Computed values

monoclinic Nb$_3$CTe$_3$ (P2$_1$/m) / r²SCAN / mean interband ε2 from 800 to 2500 nm 31
cubic UCdBa$_2$O$_6$ (Fm$\bar{3}$m) / r²SCAN / bulk over shear modulus 2.32 / longitudinal sound speed 4.94 km/s / transverse sound speed 2.58 km/s / mean sound speed 2.89 km/s / Debye temperature 340 K / minimum lattice thermal conductivity 0.88 W/(m K)